First-principles data

PdTeS (space group Pca21)
functional: r²SCAN+rVV10
cell volume V (Z = 4): 277.0 Å³

rhombohedral Al₃Ga₅N₈ (space group R3m)
functional: GGA-PBEsol
cell volume V (hexagonal axes): 529.6 Å³
number of formula units Z: 3